At the r²SCAN+rVV10 level, NaCl-type GdSb(100) deposited on MoSi2-type OsAl₂(001) (remark: this method failed a lab check: work of separation) shows a work of separation of 1.58 J/m².
According to r²SCAN+rVV10, tetragonal Sn(110) deposited on A15 Cr₃Si(111) has a work of separation of 2.90 J/m², a shortest distance across of 2.61 Å and a contact potential of 0.380 eV.